Simulation summary

r²SCAN predicts that YBiAl2O6 [R3] has a density of 7.06 g/cm³, an energy above competing phases of 67 meV/atom and a cohesive energy of 5.98 eV/atom. r²SCAN predicts that Mo3Li2S4 [#1] has a density of 4.81 g/cm³, an energy above competing phases of -18 meV/atom and a cohesive energy of 4.62 eV/atom.